First-principles data

[rev-vdW-DF2] Sb4Te3 in No. 166: D_calc = 6.38 g/cm³, E_compound − E_competing phases = 3 meV per atom, DOS at E_F = 0.03 per eV per atom
[DFT-PBE] Zr5Ga3 in P63/mcm: D_calc = 6.75 g/cm³, E_compound − E_competing phases = 7 meV per atom, cohesive energy per atom = 5.37 eV atom⁻¹, DOS at E_F = 1.20 per eV per atom
[r²SCAN+U] MgCoSi2O6 in No. 15: D_calc = 3.81 g/cm³, E_compound − E_competing phases = 10 meV per atom
[r²SCAN+rVV10] SrFeOSe in P63mc: D_calc = 4.90 g/cm³, E_compound − E_competing phases = 110 meV per atom, cohesive energy per atom = 4.92 eV atom⁻¹
[DFT-PBE] TiVGa in No. 63: D_calc = 6.08 g/cm³, E_compound − E_competing phases = 42 meV per atom, cohesive energy per atom = 4.70 eV atom⁻¹, DOS at E_F = 0.91 per eV per atom
[DFT-PBEsol] Mg2AgAu in No. 123: D_calc = 8.430 g/cm³, mean distance to the closest neighbouring atom = 2.828 angstrom, average distance d_avg from Ag to the 8 nearest atoms = 2.828 angstrom, average distance d_avg from Au to the 8 nearest atoms = 2.828 angstrom
[DFT-r2SCAN] BaSrZnWO6 in No. 216: D_calc = 7.29 g/cm³, E_compound − E_competing phases = 13 meV per atom, cohesive energy per atom = 5.73 eV atom⁻¹
[DFT-r2SCAN] NaMgAlF6 in No. 74: D_calc = 2.56 g/cm³, E_compound − E_competing phases = 36 meV per atom, cohesive energy per atom = 4.95 eV atom⁻¹